Simulation summary

We ran WC on TlPbBr3 [Pnma] and found that its computed bandgap energy is 2.38 eV.
We ran r²SCAN on RbCo2Se2 [I4/mmm] (on the lattice of CsCo2Se2) and found that its computed bandgap energy is 0.00 eV.